DFT results

LaBiHI2 [P-3m1] by DFT (r2SCAN) => conventional cell volume 337.2 Å³, number of atoms in the cell 10
GeSi7 [I2_13, #199] by r2SCAN+rVV10 => unit cell volume 1299 Å³, number of formula units Z 8
rock-salt SnTe [Fm-3m] by r2SCAN+rVV10 => volume of the conventional unit cell (Z = 4) 253.8 Å³, volume per atom 31.72 Å³
BaLaO2Cl [P4mm, #99] by DFT (r2SCAN) => cell volume (5 atoms) 128.4 Å³, volume per atom 25.69 Å³